## Mg4PdSn3 (P4/mmm)
DFT (r2SCAN) results
distance to the convex hull: 113 meV atom⁻¹
cohesion energy: 2.83 eV atom⁻¹
electronic DOS g(EF): 0.32 per eV per atom
Sommerfeld constant without mass enhancement: 6.08 mJ/(mol K²)
volumetric mass density: 5.44 g/cm3
ΔHf (incl. SOC): -0.237 eV atom⁻¹

## PtV15 (Pm-3m)
DFT (r2SCAN) results
distance to the convex hull: 0.0 meV atom⁻¹
cohesion energy: 4.88 eV atom⁻¹
electronic DOS g(EF): 1.28 per eV per atom
Sommerfeld constant without mass enhancement: 48.3 mJ/(mol K²)
volumetric mass density: 7.45 g/cm3
ΔHf (incl. SOC): -0.151 eV atom⁻¹

## Ag6ClO8Y (Fm-3m)
DFT (r2SCAN) results
distance to the convex hull: 0.0 meV atom⁻¹
cohesion energy: 3.64 eV atom⁻¹
electronic DOS g(EF): 0.60 per eV per atom
Sommerfeld constant without mass enhancement: 22.6 mJ/(mol K²)
volumetric mass density: 6.17 g/cm3

## Co2NiTe4 (C2/m)
DFT (r2SCAN) results
distance to the convex hull: 59 meV atom⁻¹
cohesion energy: 3.43 eV atom⁻¹
electronic DOS g(EF): 0.36 per eV per atom
Sommerfeld constant without mass enhancement: 6.02 mJ/(mol K²)
volumetric mass density: 8.09 g/cm3
ΔHf (incl. SOC): -0.114 eV atom⁻¹

## Mn6RhRu (P4/mmm)
DFT (r2SCAN) results
distance to the convex hull: 6 meV atom⁻¹
cohesion energy: 4.12 eV atom⁻¹
electronic DOS g(EF): 0.44 per eV per atom
Sommerfeld constant without mass enhancement: 8.32 mJ/(mol K²)
volumetric mass density: 7.92 g/cm3

## SrCaAu2Ga2 (P-3m1)
DFT (r2SCAN) results
distance to the convex hull: 24 meV atom⁻¹
cohesion energy: 3.46 eV atom⁻¹
electronic DOS g(EF): 0.51 per eV per atom
Sommerfeld constant without mass enhancement: 7.14 mJ/(mol K²)
volumetric mass density: 7.89 g/cm3
ΔHf (incl. SOC): -0.746 eV atom⁻¹

## CeScNi2Ge2 (P-3m1)
DFT (r2SCAN) results
distance to the convex hull: 0.0 meV atom⁻¹
cohesion energy: 5.00 eV atom⁻¹
electronic DOS g(EF): 0.53 per eV per atom
Sommerfeld constant without mass enhancement: 7.56 mJ/(mol K²)
volumetric mass density: 7.03 g/cm3

## MnPt3 (I4/mmm)
DFT (r2SCAN) results
distance to the convex hull: 78 meV atom⁻¹
cohesion energy: 5.50 eV atom⁻¹
electronic DOS g(EF): 1.07 per eV per atom
Sommerfeld constant without mass enhancement: 10.08 mJ/(mol K²)
volumetric mass density: 17.69 g/cm3
ΔHf (incl. SOC): -0.422 eV atom⁻¹